Ca3Ru2O7 [Cmc21] by r2SCAN meta-GGA -> states at the Fermi level 0.30 per eV per atom
C6H2Ga2Cl2O4 [P-1] by HSE06+D3 -> calculated smallest direct gap 2.538 eV
B2CS [I-42d, tetragonal], C monovacancy by r2SCAN with HSE06 band edges (remark: further charges may be stable) -> transition level above valence band (+2/0) 1.03 eV, transition level below conduction band (+2/0) 1.19 eV, transition level above valence band (0/-1) 1.85 eV, transition level below conduction band (0/-1) 0.37 eV, transition level above valence band (-1/-2) 2.22 eV, transition level below conduction band (-1/-2) 0.00 eV
Cd4Hg2SeTe5 [P3m1, trigonal] by PET-MAD-S 1.6 (machine-learned potential) (remark: without LO-TO splitting) -> highest zone-center phonon 165 cm-1
Ba2ZnBi6 [C2/m] by r2SCAN+rVV10 -> field gradient Vzz (Ba) 3.07 ×10²¹ V/m², field gradient's asymmetry (Ba) 0.12, quadrupole coupling size (Ba) 17.5 MHz, highest NQR line (Ba) 8.79 MHz, field gradient Vzz (Zn) -2.15 ×10²¹ V/m², field gradient's asymmetry (Zn) 0.75
InZnON [Pca21, orthorhombic], evaluated at temperature T = 300 K by r2SCAN meta-GGA -> lattice thermal conductivity within one 100 nm grain (a) 11 W/(m K), lattice thermal conductivity within one 100 nm grain (b) 10 W/(m K), lattice thermal conductivity within one 100 nm grain (c) 14 W/(m K)
TlTeI3 [P1, triclinic] by r2SCAN+rVV10 -> density 5.73 g/cm³, energy above competing phases 59 meV/atom, cohesive energy 2.17 eV/atom
melt-quenched amorphous HfBaON (26.3 at.% Hf, 16.8 at.% Ba, 31.9 at.% O and 25 at.% N) by r2SCAN+rVV10 (remark: a learned potential made the glass; this method failed its lab check; its conductivities tend to be low) -> Allen-Feldman thermal conductivity at 300 K 0.556 W/(m K), thermal diffusivity at 300 K 0.287 mm²/s
Pb5BaBr12 [C2/m, monoclinic] by r2SCAN+rVV10 -> volume 36 Å³/atom
Sn5Rb6I6F10 [C2/m, monoclinic] by r2SCAN+rVV10 -> electron effective mass 0.28 m_e
CuAu-ordered In0.5Ga0.5P [P-4m2, tetragonal], +1% uniaxial deformation along [001] by r2SCAN meta-GGA -> calculated band gap 1.3 eV [measured: unstrained In0.5Ga0.5P (alloy, F-43m): band gap = 1.85 eV (direct)]
ordered In0.6Al0.4As0.4Sb0.6 [Cm, monoclinic], (001) in-plane biaxial strain of +2% by r2SCAN meta-GGA -> energy relative to the unstrained cell 6.716 meV/atom, mean in-plane stress, positive in tension 1.767 GPa